Computed values

At the r²SCAN level, Nb₂W₃B₂ (space group #12) shows an electronic DOS at the Fermi energy of 0.34 per eV per atom.
At the r²SCAN level, Hf₂TiIr₂In₃ (space group #38) shows an electronic DOS at the Fermi energy of 0.27 per eV per atom.
At the r²SCAN level, ScCu₄In (space group #216) shows an electronic DOS at the Fermi energy of 0.067 per eV per atom.
At the r²SCAN level, Y2CoRhB2N2 (space group P-4m2) shows an electronic DOS at the Fermi energy of 0.20 per eV per atom.
According to r²SCAN, Sc₆Sb₃As₂Te (space group #12) has an electronic DOS at the Fermi energy of 0.23 per eV per atom.
According to r²SCAN, ScVFe2 (space group P4/mmm) has an electronic DOS at the Fermi energy of 0.81 per eV per atom.
According to r²SCAN, YSc₂HfAs₄ (space group #10) has an electronic DOS at the Fermi energy of 0.22 per eV per atom.
According to r²SCAN, Y₂Rh₅AgB₂ (space group #127) has an electronic DOS at the Fermi energy of 0.44 per eV per atom.
According to r²SCAN, TiV7 (space group R-3m) has an electronic DOS at the Fermi energy of 1.36 per eV per atom.
At the r²SCAN level, ZrPt₆In (space group #123) shows an electronic DOS at the Fermi energy of 0.49 per eV per atom.
According to r²SCAN, ScAl₃ (space group #139) has an electronic DOS at the Fermi energy of 0.42 per eV per atom.
At the r²SCAN level, Sc₆In₅Ga (space group #65) shows an electronic DOS at the Fermi energy of 0.56 per eV per atom.
At the r²SCAN level, La₂FeIr₂ (space group #71) shows an electronic DOS at the Fermi energy of 0.67 per eV per atom.
At the r²SCAN level, keithconnite (Pd₂₀Te₇) shows an electronic DOS at the Fermi energy of 0.47 per eV per atom.
According to r²SCAN, Sc₅MnRh₆ (space group #71) has an electronic DOS at the Fermi energy of 0.23 per eV per atom.
According to r²SCAN, Fe₂Sb (space group #139) has an electronic DOS at the Fermi energy of 0.43 per eV per atom.
At the r²SCAN level, Ir₂ZrSn (space group #194) shows an electronic DOS at the Fermi energy of 0.61 per eV per atom.
According to r²SCAN, LaAuAs₂ (space group #62) has an electronic DOS at the Fermi energy of 0.13 per eV per atom.
At the r²SCAN level, Y₄AgIn₃ (space group #123) shows an electronic DOS at the Fermi energy of 0.60 per eV per atom.
According to r2SCAN+rVV10, NaTeBr₄ (space group #66) has an electronic DOS at the Fermi energy of 0.12 per eV per atom.
At the r2SCAN+rVV10 level, PrDyYb₂S₆ (space group #11) shows an electronic DOS at the Fermi energy of 0.48 per eV per atom.
According to r²SCAN, Sc₂NiPd (space group #225) has an electronic DOS at the Fermi energy of 0.62 per eV per atom.
At the r²SCAN level, CaLaRh2Al (space group Imm2) shows an electronic DOS at the Fermi energy of 0.49 per eV per atom.
At the r²SCAN level, Ca₂PdAs (space group #11) shows an electronic DOS at the Fermi energy of 0.58 per eV per atom.